Computed values

W3Pt (space group Pm-3m)
functional: LAK
unit cell volume: 63.29 Å³
number of atoms in the cell: 4

W₂Ir₃Pt₃ (space group P-6m2)
functional: PBEsol
unit-cell volume (8 atoms): 117.6 Å³